With PET-OMAD, quasi-harmonic to first order, at constant pressure (on a structure that the potential relaxed and DFT didn't), we obtain for Sc2OsAl (space group Fm-3m) a constant-pressure heat capacity at room temperature from a machine-learning potential of 92.4 J/(mol K).
Calculations on Hf3BN (space group R-3m) with PET-OMAD, quasi-harmonic to first order, at constant pressure (on a structure that the potential relaxed and DFT didn't) yield a constant-pressure heat capacity at room temperature from a machine-learning potential of 103.0 J/(mol K).
Calculations on Co8Al3B6 (space group Cmmm) with a learned potential, quasi-harmonic to first order, at constant pressure, on a structure that the potential relaxed and DFT didn't yield a constant-pressure heat capacity at room temperature from a machine-learning potential of 330 J/(mol K).
Calculations on MgAl3 (space group Pm-3m) with PET-OMat, quasi-harmonic to first order, at constant pressure (on a structure that the potential relaxed and DFT didn't) yield a constant-pressure heat capacity at room temperature from a machine-learning potential of 97.2 J/(mol K).
Calculations on CdIn2S4 (space group I-4) with PET-OMAD, quasi-harmonic to first order, at constant pressure (on a structure that the potential relaxed and DFT didn't) yield a constant-pressure heat capacity at room temperature from a machine-learning potential of 161.0 J/(mol K). Experiment gives CdIn2S4 (Fd-3m) a heat capacity of 166.8 J/(mol K) (300 K).
With a learned potential, quasi-harmonic to first order, at constant pressure, on a structure that the potential relaxed and DFT didn't, we obtain for Nb3Te4 (space group P63/m) a constant-pressure heat capacity at room temperature from a machine-learning potential of 168.0 J/(mol K).
With a learned potential, quasi-harmonic to first order, at constant pressure, on a structure that the potential relaxed and DFT didn't, we obtain for MoZn9 (space group R3m) a constant-pressure heat capacity at room temperature from a machine-learning potential of 249 J/(mol K).
Calculations on NaHoIn6 (space group Fm-3m) with a learned potential, quasi-harmonic to first order, at constant pressure, on a structure that the potential relaxed and DFT didn't yield a constant-pressure heat capacity at room temperature from a machine-learning potential of 203.2 J/(mol K).
With a learned potential, quasi-harmonic to first order, at constant pressure, on a structure that the potential relaxed and DFT didn't, we obtain for Zr2SnB (space group P63/mmc) a constant-pressure heat capacity at room temperature from a machine-learning potential of 86.4 J/(mol K).
Calculations on LaTeBr (space group Pnma) with a learned potential, quasi-harmonic to first order, at constant pressure, on a structure that the potential relaxed and DFT didn't yield a constant-pressure heat capacity at room temperature from a machine-learning potential of 74.7 J/(mol K).
Calculations on LiSc2In (space group Fm-3m) with a learned potential, quasi-harmonic to first order, at constant pressure, on a structure that the potential relaxed and DFT didn't yield a constant-pressure heat capacity at room temperature from a machine-learning potential of 93.2 J/(mol K).
Calculations on Tb3Pd4In (space group Im-3m) with a learned potential, quasi-harmonic to first order, at constant pressure, on a structure that the potential relaxed and DFT didn't yield a constant-pressure heat capacity at room temperature from a machine-learning potential of 203.2 J/(mol K).